Simulation summary

At the r2SCAN+rVV10 level, InSiTe₃ (R3̄, no. 148) shows a unit cell volume (hexagonal axes, Z = 6) of 939.0 Å³.